Calculated properties

formula, space group, system, theory, remark, result
Au(111) on NaF(001) (rock salt structure), -, -, r2SCAN+rVV10, this method failed a lab check: a work of adhesion's change between two substrates, ideal work of separation 0.390 J m⁻²; work of adhesion (capped at twice the metal surface energy) 0.395 J m⁻²; contact angle (CA) 133 deg
Bi2 Ir1 O8 Pd1, P2/m, -, r2SCAN, -, Fermi-level density of states g(E_F) in the presence of SOC 0.28 per eV per atom
amorphous Al60Y40 oxide, -, -, r2SCAN+rVV10, a learned potential made the glass, average Z*(Al) 2.71 e; average Z*(O) -2.05 e; average Z*(Y) 3.63 e
Ba1 Pb1 Pd1 Tl1, Cmc2_1, -, r2SCAN, -, Fermi-level density of states g(E_F) in the presence of SOC 0.45 per eV per atom
Ba1 S4 Sn1 Zn1, Fdd2, "Al atom occupying a Sn lattice site, Wyckoff 16b, (x, y, z) = (0.07, 0.38, 0.29)", HSE06, -, (+1/−1) thermodynamic transition level above the valence band edge 0.85 eV; (+1/−1) thermodynamic transition level below the conduction band edge 2.57 eV
AsS, Pbcn, "Cl on S's site, site 8d at 0.13 0.12 0.45, in the growth that favours it most", r2SCAN+rVV10 with HSE06 band edges, further charges may be stable, formation energy (E_F = E_g/2) 0.67 eV
Ni3P (110) [I-4]/GeTe (100) [Fm-3m] Schottky contact, -, -, r2SCAN+rVV10 with HSE06 band edges, this method failed a lab check: a barrier's change between two metals on one substrate, n-type barrier height 0.33 eV; p-type barrier height -0.04 eV
hexagonal barium iodide, -, electron transport, HSE06 + SOC, -, maximum power factor divided by relaxation time at 300 K 3.0 ×10¹⁰ W/(m K² s); maximum power factor divided by relaxation time at 600 K 8.1 ×10¹⁰ W/(m K² s); maximum power factor divided by relaxation time at 900 K 14 ×10¹⁰ W/(m K² s)